When rhombohedral Lu$_{6}$WO$_{12}$ (R$\bar{3}$) is calculated with r2SCAN meta-GGA, the volume is 13 Å³/atom.